Simulation summary

formula; symmetry; theory; remark; total spin moment per formula unit [μB]
LiSr₂IrO₆; #1; r²SCAN; the magnetic order is undecided; 2.0
Zr₅Ge₃; #193; r²SCAN; -; 0.00
Zr₅Sn₃; #193; GGA-PBEsol; -; 0.00
Tl₂TiFCl₄; #123; r²SCAN; another spin order may be lower; 1.00
Co₂FePtNi₄Pd₄; #1; HSE; another spin order may be lower; 13.31
GdLaCo₁₀; #47; PBE+U; another spin order may be lower; 7.04
Fe₅Pt; #65; r²SCAN; -; 14.74
YPdZn; #62; r²SCAN+rVV10; -; 0.00
HfTaFe₂; #225; r²SCAN; -; 0.00
SrPbSeIF; #129; optB86b-vdW; -; 0.00
C₈H₅FeNO₂S; #11; r²SCAN+rVV10; -; 0.00
Cs₄Au₃I₁₃; #204; r²SCAN+rVV10; -; 0.00
Ca₁₆SnMo₁₅O₄₈; #2; r²SCAN+U; the magnetic order is undecided; 2.00
LaIrAsO; #129; r²SCAN; -; 0.00
Sc₁₂Ni₅Sb; #71; r²SCAN; -; 1.38
MgLaMn₂Al; #22; LDA; another spin order may be lower; 2.21
SrCo₂As₂; #139; GGA-PBEsol; other calculations of this phase find no net moment; 0.89
cubic perovskite monostrontium ruthenate; -; LDA; -; 1.15
FeRuSbO₆; #102; r²SCAN+U; -; 0.00
Sc₃Ge₇; #65; GGA-PBEsol; -; 0.00
cubic strontium nickel tungstate; -; WC+U; other calculations of this phase find no net moment; 2.0
Co₃Al; #187; MS-PBEl; another spin order may be lower; 4.64
Rb2Pd3Se4; Fmmm; r²SCAN+rVV10; -; 0.00
Zr2VCr; R-3m; r²SCAN; another spin order may be lower; 1.99
ZrMn6GaPb5; P-6m2; GGA-PBEsol; not the ground state; 13.24
LiV₂O₄; #10; r²SCAN; -; 3.00
K₂NiCoF₆; #123; GGA-PBE; -; 0.00
SrBiVO5; P-1; r²SCAN; -; 0.00
NdMgNi4; F-43m; r²SCAN; 4f moments left out; 0.68
RaBa₁₁Te₄O₂₄; #88; r²SCAN+rVV10; -; 0.00
CoNiCu; #156; LDA; other calculations of this phase find no net moment; 2.00
LiFeF₄; #65; PBE0; -; 0.00